Formula	Symmetry	Theory	Unit-cell volume (Z = 2) [Å³]
NaHf3N4	P63/mmc	r²SCAN	197.3